Simulation summary

r2SCAN+rVV10 with HSE06 band edges run on K2CsSb (space group Fm-3m, cubic), Sb-site Sn finished: spectral width of the emission at T = 300 K (h⁺ capture, initial q = -1) = 0.28 eV
r2SCAN run on Au2Cu8Ni (space group C2/m, monoclinic) finished: maximum ρλ over the transport axes = 9.06 ×10⁻¹⁶ Ω m²
HSE06 + SOC run on KH2PO4 (space group P-1, triclinic), electron carriers finished: maximum PF/τ at 300 K = 3.0 ×10¹⁰ W/(m K² s), maximum PF/τ at 600 K = 8.4 ×10¹⁰ W/(m K² s), maximum PF/τ at 900 K = 15 ×10¹⁰ W/(m K² s)
PBEsol run on ordered Mg0.2Cd0.8Te (space group R3m, rhombohedral) finished: calculated largest spacing between adjacent energy levels near the Fermi level = 0.862 eV, calculated HOMO-LUMO gap = 0.862 eV
r2SCAN + SOC run on MgNa2KH5 (space group Immm, orthorhombic) finished: spin splitting of the valence band = 0.00 meV, valence-band spin-splitting coefficient α = 0.00 eV Å, spin splitting ΔCB = 0.00 meV, conduction-band spin-splitting coefficient α = 0.00 eV Å
r2SCAN+U run on TiLu2O5 (space group I-4, tetragonal) finished: D_calc = 8.06 g/cm³
r2SCAN+rVV10 with HSE06 band edges run on PNF2 (space group Cmc2_1, orthorhombic), F vacancy (remark: further charges may be stable) finished: (+/0) defect level above the top of the valence band = 2.03 eV, (+/0) defect level below the bottom of the conduction band = 5.63 eV, (0/-) defect level above the top of the valence band = 4.03 eV, (0/-) defect level below the bottom of the conduction band = 3.63 eV
r2SCAN+rVV10 run on LiMgScBr6 (space group P-31c) finished: me* = 5.60 m0
r2SCAN run on PtIr3Mg2Ge4 (space group P-4m2, tetragonal) finished: average Bader volume per Mg atom = 6.7 Å3, average Bader volume per Pt atom = 21.0 Å3, average Bader volume per Ir atom = 25.0 Å3, average Bader volume per Ge atom = 15.2 Å3
r2SCAN run on Rh2NiSe4 (space group C2/m, monoclinic) finished: Pugh ratio (K/G) = 2.01, vl = 4.20 km s⁻¹, transverse sound velocity = 2.30 km s⁻¹, mean sound speed = 2.56 km s⁻¹, Debye temperature (ΘD) = 289 K, minimum lattice contribution to the thermal conductivity = 0.70 W m⁻¹ K⁻¹
PBEsol+DMFT at 600 K with J = 0.2 eV and a fixed double counting, paramagnetic run on Ni7Mn (space group Fm-3m, cubic), j: 0.2, double counting: fixed, bands: pbesol, kelvin: 600 finished: gap in the paramagnetic DMFT spectral function = 0.0 eV, m*/m_band (DMFT) = 1.81, coefficient of the T-linear electronic heat capacity per formula unit in DMFT = 93.8 mJ/(mol K²), largest dynamically screened local magnetic moment along a single axis in the paramagnetic phase (DMFT) = 0.78 μ_B, maximum instantaneous local moment along a single axis (DMFT) = 1.85 μ_B
r2SCAN run on InHg2Li8 (space group R-3m, rhombohedral) finished: imaginary part of the interband dielectric function at 0.5 eV = 90, imaginary part of the interband dielectric function at 0.75 eV = 40, imaginary part of the interband dielectric function at 1 eV = 23, imaginary part of the interband dielectric function at 1.25 eV = 12, imaginary part of the interband dielectric function at 1.5 eV = 6.6, imaginary part of the interband dielectric function at 2 eV = 3.1
HSE06 with r2SCAN's spin-orbit shift run on 1L-CH/1L-ZrS2 (remark: unreliable, as it has next to no gap) finished: calculated band gap Eg of ZrS2 = 1.98 eV, calculated band gap Eg of CH = 4.32 eV
r2SCAN run on Zn2Pt2LaCa (space group P-3m1, trigonal) finished: Fermi-level density of states = 0.62 per eV per atom
vdW-DF-cx run on RhRuCa2O6 (space group C2/m, monoclinic) finished: V/N = 11 Å^3/atom
r2SCAN+U run on MnRb2O4 (space group Pnma, orthorhombic) finished: C11 = 54.6 GPa, C12 = 19.7 GPa, C13 = 18.3 GPa, C22 = 46.7 GPa, C23 = 16.7 GPa, C33 = 46.9 GPa
MS2 run on BiLi3Te4 (space group I4/mmm, tetragonal) (remark: doubtful: it includes the strain energy of another functional's geometry) finished: formation energy from the elements = -0.5 eV per atom
r2SCAN run on BaSbO2Cl (space group Cmcm), at 600 K finished: 50% quantile of the κL-weighted phonon frequency distribution = 57 cm⁻¹, 90% quantile of the κL-weighted phonon frequency distribution = 367 cm⁻¹
r2SCAN+U+rVV10 run on InMn2CsCl6 (space group C2/c, monoclinic) finished: electric field gradient Vzz at Cs = 6.02 ×10²¹ V/m², asymmetry parameter of the electric field gradient at Cs = 0.65, abs(CQ) for Cs = 0.499 MHz, maximum cesium nuclear quadrupole resonance (NQR) frequency = 0.102 MHz, electric field gradient Vzz at Mn = 3.64 ×10²¹ V/m², asymmetry parameter of the electric field gradient at Mn = 0.37
r2SCAN+rVV10 run on CoGa3 (001)/BiOCl (001) finished: shortest distance across the interface = 2.79 Å
r2SCAN run on Zr2MoZn (space group P4/mmm) finished: G = 33.4 GPa, Young's modulus (Y) = 91.9 GPa, Poisson coefficient = 0.38, D_calc = 7.66 g/cm³, hydrostatic bulk modulus = 121 GPa, universal anisotropy factor AU = 1.3
r2SCAN run on Ni12Zr (space group I4/mmm, tetragonal) finished: electric field gradient Vzz at Zr = -0.50 ×10²¹ V/m², asymmetry parameter of the electric field gradient at Zr = 0.00, abs(CQ) for Zr = 2.12 MHz, maximum zirconium nuclear quadrupole resonance (NQR) frequency = 0.635 MHz
PBEsol run on W2Al (space group I4/mcm) finished: lowest optical-branch frequency at the BZ center (negative for an imaginary mode) = 93.16 cm⁻¹, ab-plane electron-phonon resistivity at 300 K = 84.39 μΩ-cm, phonon-induced electrical resistivity in the c direction at 300 K = 33.82 μΩ-cm, electron-phonon coupling constant λ = 0.617, electron mean free path at 300 K = 2.805 nm
HSE06 run on NiSi3P4 (space group I-42m, tetragonal), (001) surface plane, a half layer of NiSi termination above 2 P, from the bulk band edges finished: CBM depth below vacuum = 3.9 eV
SCAN run on BaSi7P10 (space group P1, triclinic), +1.6% biaxial strain in the (001) plane finished: calculated band-gap energy = 1.1 eV
r2SCAN run on V2Ba2TeO10 (space group Pbca, orthorhombic) finished: n(Te 5p) per atom summed over filled states = 1.2, band center ε_5p − E_VBM of occupied Te states = -5.00 eV, n(O 2p) per atom summed over filled states = 4.9, band center ε_2p − E_VBM of occupied O states = -2.00 eV
r2SCAN run on Zn3Li4RbF12 (space group Im-3, cubic) finished: spontaneous magnetization = 0.054 T, spin polarisation P(EF) = -100 %
HSE06 run on SnAg2Se2Te (space group Cmc2_1, orthorhombic) finished: maximum distance from Ag to its first-shell neighbors = 2.840 Å
r2SCAN+rVV10 run on CuV4Te8 (space group F-43m) (remark: metallic, and in good metals electrons carry most of the heat) finished: Pugh ratio (K/G) = 2.16, vl = 3.69 km s⁻¹, transverse sound velocity = 1.97 km s⁻¹, mean sound speed = 2.20 km s⁻¹, Debye temperature (ΘD) = 224 K, minimum lattice contribution to the thermal conductivity = 0.50 W m⁻¹ K⁻¹
r2SCAN run on GaCu2Ge (space group P-3m1, trigonal) finished: formation energy from the elements = 0.0 eV per atom
r2SCAN run on WGe2 (space group I4/mmm, tetragonal), (110) surface plane, WGe2 termination above WGe2 finished: perpendicular relaxation of the outermost tungsten atoms away from the slab's central plane = -0.18 Å, perpendicular relaxation of the outermost germanium atoms away from the slab's central plane = 0.11 Å
r2SCAN run on MoLaBO6 (space group P2_1, monoclinic) finished: n(La 5d) per atom summed over filled states = 1.0, band center ε_5d − E_VBM of occupied La states = -2.66 eV, n(La 4f) per atom summed over filled states = 0.2, band center ε_4f − E_VBM of occupied La states = -1.66 eV, n(Mo 4d) per atom summed over filled states = 3.4, band center ε_4d − E_VBM of occupied Mo states = -3.59 eV